## AmCsSe₂ [R-3m]
r²SCAN+rVV10 results
L*: 53
colour parameter a*: -5
C*: 10

## LiBC2O4F2 [Cmcm]
r²SCAN results
B quadrupolar coupling magnitude: 0.475 MHz
position of the highest-frequency peak in the boron NQR spectrum: 0.238 MHz
main component V_zz of the EFG tensor at C: 3.49 ×10²¹ V/m²
asymmetry parameter η of the C EFG tensor: 0.67
main component V_zz of the EFG tensor at F: 15.7 ×10²¹ V/m²
asymmetry parameter η of the F EFG tensor: 0.01

## CrRh3 [Pm-3m]
r²SCAN results
Cr 3d partial density of states at the Fermi level per eV per Cr atom: 0.80
Rh 4d partial density of states at the Fermi level per eV per Rh atom: 0.89

## ordered Mg₀.₅Zn₀.₅Te [P3m1]
r²SCAN results
remark: signs depend on the cell's orientation
SHG coefficient d33: 25.3 pm/V
SHG coefficient d22: -17.6 pm/V
SHG coefficient d31: -12.0 pm/V